DFT results

| Compound | Space group | Functional | Result |
|---|---|---|---|
| Ag1 Fe2 Mo3 O12 | P-1, No. 2 | r2SCAN+U | cell volume 513.7 Å³; number of atoms in the cell 36 |
| Cu1 Mn5 O8 | I-4m2, No. 119 | PBE+U | conventional cell volume 320.6 Å³; number of formula units Z 2 |
| F2 H3 P1 | P6$_{3}$/mmc, No. 194 | r2SCAN+D4 | cell volume V (Z = 2) 129.8 Å³ |
| Mo1 Si2 V2 | P4/mbm, No. 127 | rMS-RPBEl | unit cell volume 135.0 Å³; number of formula units Z 2 |
| B19 TiPd | - | PET-MAD-S 1.6 (machine-learned potential) | unit cell volume (4 atoms) 61.78 Å³; volume per atom 15.45 Å³ |
| monoclinic AlNbO$_{4}$ | C2/m, No. 12 | MACE-MPA-0 (machine-learned potential) | unit cell volume (Z = 4) 295.4 Å³ |
| HfFe2 | Fd-3m | DFT (PBEsol) | cell volume 326.1 Å³; number of formula units Z 8 |
| Al2 In1 P3 | P3m1, No. 156 | MACE-MPA-0 (machine-learned potential) | unit cell volume 135.3 Å³; number of atoms in the cell 6; volume per atom 22.55 Å³ |